DFT results

Rb2Sc2NpSe6 (space group C2/m) by r²SCAN+rVV10 => Sc NQCC (absolute value) 0.692 MHz, Sc NQR frequency ν_NQR (highest line) 0.147 MHz